DFT results

Pd4Cu3Zn2 in P-3m1 by r2SCAN meta-GGA -> L* 82, CIELAB red-green coordinate a* 2, CIELAB b* 6, CIELAB chroma C* 6
V4W4Mo3 in No. 139 by r2SCAN meta-GGA -> L* 80, CIELAB red-green coordinate a* 2, CIELAB b* 0.00, CIELAB chroma C* 2
Ca2Pt3AgGa4 in P-4m2 by r2SCAN meta-GGA -> L* 85, CIELAB red-green coordinate a* 1, CIELAB b* 6, CIELAB chroma C* 6
ZrI3 in No. 193 by r2SCAN+rVV10 -> L* 49, CIELAB red-green coordinate a* 1, CIELAB b* -12, CIELAB chroma C* 12
Sr2Ir3ZnSi4 in No. 115 by r2SCAN meta-GGA -> L* 79, CIELAB red-green coordinate a* 10, CIELAB b* 6, CIELAB chroma C* 12
Ce4NbO10 in No. 166 by r2SCAN+U -> L* 55, CIELAB red-green coordinate a* 1, CIELAB b* -9, CIELAB chroma C* 9
YHfRu2 in P4/mmm by r2SCAN meta-GGA -> L* 75, CIELAB red-green coordinate a* 2, CIELAB b* 8, CIELAB chroma C* 8
MgPd6In in No. 107 by r2SCAN meta-GGA -> L* 83, CIELAB red-green coordinate a* -1, CIELAB b* 3, CIELAB chroma C* 3
Y2Pd3AlGe4 in No. 115 by r2SCAN meta-GGA -> L* 75, CIELAB red-green coordinate a* 3, CIELAB b* 0.00, CIELAB chroma C* 3
Y2Zn2In in No. 65 by r2SCAN meta-GGA -> L* 72, CIELAB red-green coordinate a* 2, CIELAB b* -5, CIELAB chroma C* 5
Y2MgRh3Ge4 in No. 115 by r2SCAN meta-GGA -> L* 72, CIELAB red-green coordinate a* 7, CIELAB b* 3, CIELAB chroma C* 8
PdSn6Bi2 in No. 189 by r2SCAN+rVV10 -> L* 90, CIELAB red-green coordinate a* 1, CIELAB b* 0.00, CIELAB chroma C* 1